First-principles data

- AsGa3Te3 (Pmn21): r2SCAN+rVV10 energy above hull 17 meV/atom, cohesive energy 3.19 eV/atom, density 5.56 g/cm³, formation energy with spin-orbit coupling -0.377 eV/atom